Computed values

We ran r2SCAN on Pd4InAl3 in R3 and found that its energy of formation is -0.79 eV per atom. When Cu3GeSe3S in No. 8 is calculated with r2SCAN, the energy of formation is -0.34 eV per atom. We ran r2SCAN+rVV10 on LaGaBr in P-3m1 and found that its energy of formation is -1.51 eV per atom. When NiAg2Co3 in No. 12 is calculated with rev-vdW-DF2 (remark: doubtful: it includes the strain energy of another functional's geometry), the energy of formation is 0.32 eV per atom. When VNbLi2S4 in No. 187 is calculated with RPA@r2SCAN (remark: doubtful: it includes the strain energy of another functional's geometry), the energy of formation is -1.47 eV per atom. We ran r2SCAN on CuIn2 in C2/c and found that its energy of formation is -0.02 eV per atom. We ran PBEsol on NiZr3O in No. 63 and found that its energy of formation is -1.39 eV per atom. When PdNiFe in No. 12 is calculated with r2SCAN, the energy of formation is -0.08 eV per atom. We ran LDA on RuAg2SOF4 in Cm (remark: doubtful: it includes the strain energy of another functional's geometry) and found that its energy of formation is -1.07 eV per atom. We ran r2SCAN on RhYGe2 in No. 71 and found that its energy of formation is -0.90 eV per atom. When Sr5As3O14 in No. 176 is calculated with r2SCAN, the energy of formation is -2.39 eV per atom. We ran vdW-DF2 on Ni5TiAs in No. 123 and found that its energy of formation is -0.30 eV per atom. We ran r2SCAN on Ru2MnMgC in No. 123 and found that its energy of formation is -0.05 eV per atom. When Sr3B2S6 in No. 15 is calculated with HSE06, the energy of formation is -1.52 eV per atom. When Zn4BeSe5 in No. 119 is calculated with PET-MAD-S 1.6 (machine-learned potential), the energy of formation is -0.87 eV per atom. We ran r2SCAN+rVV10 on TiMgLuH7 in No. 6 and found that its energy of formation is -0.48 eV per atom. We ran PET-MAD-S 1.6 (machine-learned potential) on lithium hexafluorostannate (Li2SnF6) in No. 162 and found that its energy of formation is -3.01 eV per atom. When C2H3KN10O3 in No. 14 is calculated with r2SCAN+rVV10, the energy of formation is -0.16 eV per atom. When Ni8Pd in I4/mmm is calculated with r2SCAN, the energy of formation is 0.02 eV per atom. When Ir4Ge5 in P21/m is calculated with r2SCAN, the energy of formation is -0.30 eV per atom. When RuAgK2Br6 in No. 166 is calculated with r2SCAN+rVV10, the energy of formation is -1.00 eV per atom. When a disordered solid solution of Ni3Ge0.75Sn0.25 in No. 221 is calculated with r2SCAN, the energy of formation is -0.20 eV per atom. When ordered PdSnSe2.5S0.5 in No. 8 is calculated with rVV10, the energy of formation is -0.31 eV per atom. When GaCuY4 in No. 15 is calculated with r2SCAN, the energy of formation is -0.26 eV per atom.